First-principles data

We ran r2SCAN on tetragonal CFeTh in No. 131 and found that its unit cell volume is 104.2 Å³ and its number of formula units Z is 2.
When tetragonal thallium monoselenide in No. 139 is calculated with r2SCAN, the unit cell volume (4 atoms) is 109.8 Å³.
When rhombohedral AlPdSr2 in No. 160 is calculated with r2SCAN, the unit cell volume (hexagonal axes, 12 atoms) is 415.5 Å³.
When B2 PtAl in Pm-3m is calculated with CHGNet 0.3.0 (machine-learned potential), the unit cell volume is 29.51 Å³ and the number of formula units Z is 1.
We ran PBEsol on tetragonal Ge4N8PbSi in No. 82 and found that its unit cell volume (28 atoms) is 332.6 Å³ and its volume per atom is 11.88 Å³.
When tetragonal gallium orthotantalate in No. 109 is calculated with r2SCAN+rVV10, the unit cell volume (24 atoms) is 258.5 Å³.
When hexagonal IrS2Ti6 in No. 189 is calculated with PET-OMat-S (machine-learned potential), the unit cell volume is 138.1 Å³ and the number of atoms in the cell is 9.
When Sc2Ti2B5C in P-3m1 is calculated with PBEsol, the unit cell volume is 202.4 Å³ and the number of atoms in the cell is 20.
When triclinic Cd2Hg3S5TeZn in No. 1 is calculated with Stillinger-Weber (force field), the unit cell volume is 305.2 Å³ and the number of formula units Z is 1.
We ran PBEsol on orthorhombic AsCdSbSr2 in No. 36 and found that its unit cell volume (Z = 4) is 605.9 Å³.
We ran r2SCAN on tetragonal Bi2Cd2ScZr in No. 115 and found that its unit cell volume is 154.7 Å³, its number of formula units Z is 1 and its volume per atom is 25.78 Å³.
We ran r2SCAN+rVV10 on Mg2LaTaO6 in R-3 and found that its unit cell volume (hexagonal axes) is 382.6 Å³ and its number of formula units Z is 3.